[r2SCAN+U with the gap of VASP's G0W0@r2SCAN, with independent particles] Mn₃Cd₂O₈ (C2/m, monoclinic), gap: G0W0, wavelength: 365, period: 100, width: 30, height: 150: film refractive index at 365 nm = 2.90, k_film(365 nm) = 0.11
[r2SCAN, with independent particles] OsScSi₃ (Cmmm, orthorhombic), gap: HSE06, wavelength: 365, period: 100, width: 30, height: 150: film refractive index at 365 nm = 2.80, k_film(365 nm) = 1.97